First-principles data

Calculations on Eu2HgCd (I4/mmm) with DFT (PBE) yield a largest on-site spin moment of 6.586 μB.